CaTi2O5 [Pbam], Ti vacancy, site 4e at 0 0 0.24
functional: r2SCAN with HSE06 band edges
remark: further charges may be stable
(4+/3+) charge transition level above the VBM: 0.29 eV
(4+/3+) charge transition level below the CBM: 4.00 eV
(3+/2+) charge transition level above the VBM: 0.98 eV
(3+/2+) charge transition level below the CBM: 3.31 eV
(2+/0) charge transition level above the VBM: 1.46 eV
(2+/0) charge transition level below the CBM: 2.83 eV

Ga3CuZr2 [P63/mmc]
functional: r2SCAN
DOS(EF): 0.49 per eV per atom